Computed values

| formula | symmetry | functional | result |
|---|---|---|---|
| Al1 Ba1 Cu2 S4 | I222, no. 23 | DFT-r2SCAN | plasma frequency ωp 0.30 eV; RMS Fermi velocity 1.22 ×10⁵ m/s; ρ·λ 738 ×10⁻¹⁶ Ω m²; lowest free-carrier plasma energy 0.17 eV; plasma frequency along the direction where it is highest 0.39 eV; resistivity–mean free path product along the best axis 456 ×10⁻¹⁶ Ω m² |
| Cl6 Np1 Rb2 Tl1 | P2₁/c, no. 14 | r2SCAN+U | size of the spin moment per neptunium atom with spin-orbit interaction included 3.57 μB; spin contribution to the total magnetic moment with SOC 3.88 μB per formula unit |
| Cl6 Fr2 Tc1 | Fm-3m, no. 225 | r2SCAN+rVV10 | E above hull 0.0 meV per atom; calculated density 4.57 g/cc; spin-orbit-corrected formation energy per atom -1.761 eV atom⁻¹ |
| Na7 O6 Pa1 | R3, no. 146 | DFT-r2SCAN | CBM effective mass 0.64 m₀ |